DFT results

Calculations on GaAlSb2 (space group R3m) with PBEsol yield a unit cell volume (hexagonal axes) of 346.4 Å³, a number of formula units Z of 3 and a volume per atom of 28.87 Å³.
Calculations on tetragonal Ba$_{2}$TaMoO$_{6}$ (space group P4$_{2}$/mmc, #131) with r²SCAN yield a cell volume of 548.4 Å³ and a number of atoms in the cell of 40.
With HSE06, we obtain for ZnInAl2As3Se (space group Pm) a conventional cell volume (Z = 1) of 194.5 Å³.
Calculations on tetragonal WMoO$_{6}$ (space group P4/mmm, #123) with PBE yield a volume of the conventional unit cell of 111.4 Å³ and a number of formula units Z of 1.
With revPBE, we obtain for WC-type NbN a cell volume of 22.10 Å³ and a number of atoms in the cell of 2.
Calculations on monoclinic YScPt$_{2}$Ag$_{2}$ (space group Pm, #6) with r²SCAN yield a cell volume of 115.5 Å³ and a number of atoms in the cell of 6.
With PBEsol, we obtain for Li3Y2ScS3Te3 (space group P31m) a unit cell volume of 298.9 Å³ and a number of formula units Z of 1.
Calculations on cubic VRu$_{7}$ (space group Fm$\bar{3}$m, #225) with HISS yield a volume of the unit cell (32 atoms) of 418.0 Å³.
Calculations on monoclinic NaCuMnS$_{2}$ (space group P2$_{1}$/m, #11) with r²SCAN yield a conventional cell volume of 181.7 Å³, a number of atoms in the cell of 10 and a volume per atom of 18.17 Å³.
With SevenNet-0 (machine-learned potential), we obtain for IrPd2AgO6 (space group R3) a conventional cell volume (hexagonal axes) of 362.5 Å³ and a number of atoms in the cell of 30.
Calculations on cubic W$_{5}$Au$_{3}$ (space group Im$\bar{3}$m, #229) with r²SCAN yield a unit-cell volume (16 atoms) of 261.6 Å³.
Calculations on Ruddlesden-Popper Sr$_{2}$ZrO$_{4}$ (space group I4/mmm, #139) with PBEsol yield a unit cell volume (Z = 2) of 212.6 Å³.
With r²SCAN, we obtain for hcp Ti a volume of the conventional unit cell (2 atoms) of 34.62 Å³ and a volume per atom of 17.31 Å³.
Calculations on orthorhombic HfPtSi (space group Pnma, #62) with SevenNet-l3i5 (machine-learned potential) yield a cell volume V (12 atoms) of 195.5 Å³ and a volume per atom of 16.29 Å³.
Calculations on La2Pd4Al5 (space group Fmmm) with r²SCAN yield a unit cell volume (Z = 4) of 856.7 Å³ and a volume per atom of 19.47 Å³.
With r²SCAN, we obtain for hexagonal NaBaPdH$_{3}$ (space group P6$_{3}$/mmc, #194) a volume of the conventional unit cell of 193.0 Å³ and a number of atoms in the cell of 12.